Nd2CrN3 [Immm] by r2SCAN → unit-cell volume 173.3 Å³, number of formula units Z 2, volume per atom 14.44 Å³
SnCd2GeAs4 [I-42m, tetragonal] by r2SCAN → cell volume 428.7 Å³, number of formula units Z 2
La2BiSbO4Te2 [Amm2] by SevenNet-l3i5 (machine-learned potential) → unit cell volume 426.5 Å³, number of atoms in the cell 20
Li2H6PtO6 [P-3] by SCAN+rVV10 → unit cell volume 106.6 Å³, number of formula units Z 1
ZrAl2PbO6 [R32, rhombohedral] by LAK → cell volume (hexagonal axes, 30 atoms) 321.2 Å³, volume per atom 10.71 Å³
Cs2MgZnAg2S4 [C222] by HSE06 → cell volume V (20 atoms) 554.2 Å³
zirconium tetrachloride [Pca2_1, orthorhombic] by r2SCAN+rVV10 → unit cell volume (20 atoms) 542.4 Å³, volume per atom 27.12 Å³
Au7Ge [Fm-3m] by OFR2 → volume of the unit cell (Z = 4) 552.6 Å³
PtNi2Co2Fe [Cm, monoclinic] by EAM (force field) → cell volume V 274.8 Å³, number of atoms in the cell 24
Si5Ge3 [P-43m, cubic] by WC → unit cell volume (8 atoms) 171.4 Å³
LiSnVO4 [Imma] by PBE+U → unit cell volume (28 atoms) 336.8 Å³
GaIn2BSb2P2 [Pmm2, orthorhombic] by r2SCAN → unit cell volume (8 atoms) 194.9 Å³, volume per atom 24.36 Å³